First-principles data

Q: What does Boltzmann equation in PET-OMat, on a structure that the potential relaxed and DFT didn't give for ThFeTe [#216] (temperature: 300)?
A: The mean width of the phonons, as a share of their frequency, at 300 K by the Boltzmann equation in a learned potential is 31.92 %.